DFT results

When Sc4GeS2 [Cmcm] is calculated with phonons alone in PBEsol, at 300 K, the mean free path of electrons at 300 K is 2.5 nm.